Computed values

crystal; symmetry; case; experiment; functional; remark; result
tetragonal PtAu4Zn5; #123; -; -; r²SCAN; -; "E_hull 21 meV/atom; cohesive energy of the solid 2.96 eV per atom; electronic density of states at the Fermi level N(EF) 0.26 per eV per atom; bare Sommerfeld coefficient 6.2 mJ/(mol K²); D_calc 14.18 g/cm³; formation energy per atom including spin-orbit coupling -0.288 eV per atom"
hexagonal BaV6O11; #194; -; -; r²SCAN; -; "E_hull 1 meV/atom; cohesive energy of the solid 6.19 eV per atom; electronic density of states at the Fermi level N(EF) 0.37 per eV per atom; bare Sommerfeld coefficient 15.5 mJ/(mol K²); D_calc 5.33 g/cm³"
cubic Zr6Co16Si7; #225; -; -; r²SCAN; -; "E_hull 0.0 meV/atom; cohesive energy of the solid 5.51 eV per atom; electronic density of states at the Fermi level N(EF) 0.43 per eV per atom; bare Sommerfeld coefficient 29.9 mJ/(mol K²); D_calc 7.61 g/cm³"
Heusler YbAu2In; -; -; -; r²SCAN; -; "E_hull 8 meV/atom; cohesive energy of the solid 3.53 eV per atom; electronic density of states at the Fermi level N(EF) 0.69 per eV per atom; bare Sommerfeld coefficient 6.48 mJ/(mol K²); D_calc 13.52 g/cm³; formation energy per atom including spin-orbit coupling -0.727 eV per atom"
orthorhombic lanthanum nickel carbide (LaNiC2); #38; -; -; r²SCAN; -; "lowest optical phonon frequency at Γ (imaginary shown as negative) 149.1 cm^-1; mean coefficient of linear thermal expansion at T = 300 K 7.635 10⁻⁶/K; thermodynamic Grüneisen parameter γth at 300 K 1.325; Cp at 300 K 80.00 J/(mol K); third-law entropy at 298.15 K 90.88 J/(mol K)"
orthorhombic HoNiAl2; #63; -; -; r²SCAN; -; "E_hull 0.0 meV/atom; electronic density of states at the Fermi level N(EF) 0.39 per eV per atom; bare Sommerfeld coefficient 3.64 mJ/(mol K²); D_calc 6.63 g/cm³"
orthorhombic NaLi3Be2F8; #46; element: Li; -; a learned potential, harmonic, on a structure that the potential relaxed and DFT didn't; -; "upper edge divided by lower edge of the lowest-frequency gap in the phonon spectrum computed with a machine-learning force field (1 without a gap) 1.05; zero-point energy from a machine-learned potential 67.3 meV/atom; S_vib (298 K, MLIP) 286 J/(mol K); average vibrational frequency of Li from a machine-learning potential 306 cm^-1; √⟨u²⟩ per Cartesian direction for Li at T = 298 K (machine-learned force field) 0.171 angstrom"
hexagonal LaNi; #194; -; LaNi (Cmcm): Sommerfeld coefficient 5 mJ/(mol K²); PBEsol+DMFT; -; electronic specific heat coefficient 4.272 mJ/(mol K²)
cubic PtNiAl2; #225; -; -; r²SCAN; -; "lowest optical phonon frequency at Γ (imaginary shown as negative) 126.2 cm^-1; mean coefficient of linear thermal expansion at T = 300 K 11.72 10⁻⁶/K; thermodynamic Grüneisen parameter γth at 300 K 2.347; Cp at 300 K 94.12 J/(mol K); third-law entropy at 298.15 K 124.04 J/(mol K)"
Th3Sb4; I-43d; -; -; r²SCAN+rVV10; -; "heat capacity Cv at 50 K 87.5 J/(mol K); heat capacity Cv at 100 K 142.8 J/(mol K); heat capacity Cv at 200 K 165.9 J/(mol K); heat capacity Cv at 298 K 170.8 J/(mol K); heat capacity Cv at 600 K 173.6 J/(mol K); heat capacity Cv at 1000 K 174.3 J/(mol K)"
GaAl4Sb5; I-4m2; -; -; GGA-PBEsol; -; "lowest optical phonon frequency at Γ (imaginary shown as negative) 46.83 cm^-1; mean coefficient of linear thermal expansion at T = 300 K 3.550 10⁻⁶/K; thermodynamic Grüneisen parameter γth at 300 K 0.434; Cp at 300 K 230.0 J/(mol K); third-law entropy at 298.15 K 351.6 J/(mol K)"
orthorhombic SrAg2AuIn; #44; -; -; r²SCAN; -; "E_hull 48 meV/atom; cohesive energy of the solid 3.07 eV per atom; electronic density of states at the Fermi level N(EF) 0.32 per eV per atom; bare Sommerfeld coefficient 3.80 mJ/(mol K²); D_calc 8.55 g/cm³; formation energy per atom including spin-orbit coupling -0.401 eV per atom"
Sb–Te glass (34 at.% Sb and 66 at.% Te); -; -; -; r²SCAN+rVV10; a learned potential made the glass; "vibrational entropy (300 K) 6.15 k_B per atom; zero-point vibrational energy (ZPVE) 16.4 meV/atom"
tetragonal V4SiSb2; #140; -; -; PBEsol+DMFT; -; electronic specific heat coefficient 22.225 mJ/(mol K²)
rhombohedral Zr2Zn16In; #160; -; -; r²SCAN; -; "E_hull 27 meV/atom; cohesive energy of the solid 2.13 eV per atom; electronic density of states at the Fermi level N(EF) 0.22 per eV per atom; bare Sommerfeld coefficient 9.9 mJ/(mol K²); D_calc 7.74 g/cm³"
tetragonal BaLaTi2O6; #123; -; -; PBEsol+DMFT; -; electronic specific heat coefficient 10.98 mJ/(mol K²)
monoclinic Mn2CoSnC; #12; -; -; r²SCAN; -; "E_hull 155 meV/atom; cohesive energy of the solid 4.39 eV per atom; electronic density of states at the Fermi level N(EF) 0.45 per eV per atom; bare Sommerfeld coefficient 5.35 mJ/(mol K²); D_calc 7.74 g/cm³; formation energy per atom including spin-orbit coupling 0.019 eV per atom"
Ca2PtScO6; P21/c; -; -; r²SCAN; -; "E_hull 17 meV/atom; cohesive energy of the solid 5.61 eV per atom; electronic density of states at the Fermi level N(EF) 0.43 per eV per atom; bare Sommerfeld coefficient 10.1 mJ/(mol K²); D_calc 5.79 g/cm³; formation energy per atom including spin-orbit coupling -2.538 eV per atom"
tetragonal Mn3Co; #123; -; -; r²SCAN; -; "E_hull 5 meV/atom; cohesive energy of the solid 3.77 eV per atom; electronic density of states at the Fermi level N(EF) 0.38 per eV per atom; bare Sommerfeld coefficient 3.56 mJ/(mol K²); D_calc 7.10 g/cm³"
orthorhombic Zr2TaRu; #44; -; -; r²SCAN; -; "E_hull 114 meV/atom; cohesive energy of the solid 6.67 eV per atom; electronic density of states at the Fermi level N(EF) 0.80 per eV per atom; bare Sommerfeld coefficient 7.56 mJ/(mol K²); D_calc 10.28 g/cm³; formation energy per atom including spin-orbit coupling -0.262 eV per atom"
L10 NbIr; -; -2.4% biaxial (100) strain at constant perpendicular cell length; -; PBEsol+DMFT; -; electronic specific heat coefficient 3.862 mJ/(mol K²)
Ba4GdIr3O12; C2/m; -; -; r²SCAN; -; "E_hull 0.0 meV/atom; cohesive energy of the solid 5.60 eV per atom; electronic density of states at the Fermi level N(EF) 0.26 per eV per atom; bare Sommerfeld coefficient 12.2 mJ/(mol K²); D_calc 8.28 g/cm³; formation energy per atom including spin-orbit coupling -2.230 eV per atom"
Sc2SbSe; Pmma; -; -; r²SCAN; -; "E_hull 52 meV/atom; cohesive energy of the solid 4.72 eV per atom; electronic density of states at the Fermi level N(EF) 0.44 per eV per atom; bare Sommerfeld coefficient 4.16 mJ/(mol K²); D_calc 5.11 g/cm³; formation energy per atom including spin-orbit coupling -1.441 eV per atom"
orthorhombic InAlS3; #36; -; -; r²SCAN+rVV10; -; "heat capacity Cv at 50 K 26.0 J/(mol K); heat capacity Cv at 100 K 59.0 J/(mol K); heat capacity Cv at 200 K 95.5 J/(mol K); heat capacity Cv at 298 K 109.5 J/(mol K); heat capacity Cv at 600 K 120.5 J/(mol K); heat capacity Cv at 1000 K 123.0 J/(mol K)"
hexagonal SrRh6Bi4; #187; -; -; r²SCAN; -; "E_hull 62 meV/atom; cohesive energy of the solid 4.19 eV per atom; electronic density of states at the Fermi level N(EF) 0.51 per eV per atom; bare Sommerfeld coefficient 13.2 mJ/(mol K²); D_calc 11.64 g/cm³; formation energy per atom including spin-orbit coupling -0.171 eV per atom"
tetragonal YFeB; #129; (001) biaxial strain, ε = +1%; -; PBEsol+DMFT; -; electronic specific heat coefficient 11.064 mJ/(mol K²)
rhombohedral CaLa3; #166; -; -; r²SCAN; -; "E_hull 26 meV/atom; cohesive energy of the solid 3.44 eV per atom; electronic density of states at the Fermi level N(EF) 1.53 per eV per atom; bare Sommerfeld coefficient 14.40 mJ/(mol K²); D_calc 4.83 g/cm³"
wurtzite BeSe; P63mc; -; -; r²SCAN; -; "phonon entropy at 50 K 2.8 J/(mol K); phonon entropy at 100 K 11.4 J/(mol K); phonon entropy at 200 K 28.6 J/(mol K); phonon entropy at 298 K 42.8 J/(mol K); phonon entropy at 600 K 73.4 J/(mol K); phonon entropy at 1000 K 98.0 J/(mol K)"
tetragonal Ag4TiTe4; #121; -; -; r²SCAN+rVV10; -; "heat capacity Cv at 50 K 112.5 J/(mol K); heat capacity Cv at 100 K 175.5 J/(mol K); heat capacity Cv at 200 K 208.8 J/(mol K); heat capacity Cv at 298 K 216.9 J/(mol K); heat capacity Cv at 600 K 222.3 J/(mol K); heat capacity Cv at 1000 K 224.1 J/(mol K)"
orthorhombic MoPt6Ni5(001) slab; #71; 5.7 Å thick; -; PBEsol+DMFT; -; electronic specific heat coefficient 62.80 mJ/(mol K²)
tetragonal LaScIr2Al; #119; -; -; r²SCAN; -; "E_hull 44 meV/atom; cohesive energy of the solid 6.10 eV per atom; electronic density of states at the Fermi level N(EF) 0.61 per eV per atom; bare Sommerfeld coefficient 7.20 mJ/(mol K²); D_calc 9.73 g/cm³; formation energy per atom including spin-orbit coupling -0.921 eV per atom"
CaCu4Ag8; I4/mmm; -; -; r²SCAN; -; "E_hull 39 meV/atom; cohesive energy of the solid 3.16 eV per atom; electronic density of states at the Fermi level N(EF) 0.29 per eV per atom; bare Sommerfeld coefficient 8.8 mJ/(mol K²); D_calc 8.89 g/cm³"